crystal  space group  method  volume of the unit cell (hexagonal axes) [Å³]  number of formula units Z  volume per atom [Å³]
CaSnSe2  R-3m  r2SCAN+rVV10  321.5  3  26.79